{"compound": "MgZn2Te3", "space_group": "Cc", "method": "r²SCAN+rVV10", "C11 [GPa]": 77.8, "C12 [GPa]": 34.6, "C13 [GPa]": 28.6, "C22 [GPa]": 78.3, "C23 [GPa]": 29.4, "C33 [GPa]": 82.1}
{"compound": "CaAg2(SeO3)2", "space_group": "C2/m", "method": "DFT (r2SCAN)", "remark": "elastically unstable", "C11 [GPa]": 108, "C12 [GPa]": 22.8, "C13 [GPa]": 64.9, "C22 [GPa]": 119, "C23 [GPa]": 52.4, "C33 [GPa]": 89.3}
{"compound": "Zr3Pt4", "space_group": "R-3", "method": "DFT (r2SCAN)", "C15 [GPa]": 5.0}
{"compound": "Hf6InBi", "space_group": "Pm-3", "method": "DFT (r2SCAN)", "C11 [GPa]": 221, "C12 [GPa]": 55.5, "C44 [GPa]": 15.8}